At the r2SCAN level, Fe₂Nb₃Pd in P4/mmm, no. 123 (remark: doubtful: the cells may be in different spin or electronic states, so their differences needn't come from the stated change) shows a cell volume (Z = 1) of 91.14 Å³.

At the r2SCAN level, EuPt2Sb in P63/mmc shows a cell volume of 172.7 Å³ and a number of formula units Z of 2.